DFT results

With rMS-RPBEl, we obtain for TaNbGa2 (Pm) a unit cell volume of 65.11 Å³ and a number of formula units Z of 1.
Calculations on Zr3Cu2Pd2Si2 (Amm2) with SevenNet-l3i5 (machine-learned potential) yield a unit cell volume of 294.9 Å³ and a number of formula units Z of 2.
Calculations on zinc telluride (F-43m) with r²SCAN+rVV10 yield a unit cell volume (8 atoms) of 225.0 Å³.
With GGA-PBE, we obtain for Ti8V2C3N3 (P3m1) a unit cell volume of 184.3 Å³ and a number of atoms in the cell of 16.
With GGA-PBE, we obtain for LaB2C2 (P4/mbm) a unit cell volume of 116.2 Å³ and a number of formula units Z of 2.
With r²SCAN+rVV10, we obtain for Zn2NF (I-42d) a unit cell volume (Z = 4) of 207.8 Å³ and a volume per atom of 12.99 Å³.
Calculations on KCuCrCl6 (C2) with r²SCAN+U+rVV10 yield a unit cell volume (18 atoms) of 453.1 Å³ and a volume per atom of 25.17 Å³.
Calculations on CuIrAl10 (Pmmm) with MACE-MPA-0 (machine-learned potential) yield a unit cell volume (Z = 1) of 186.5 Å³.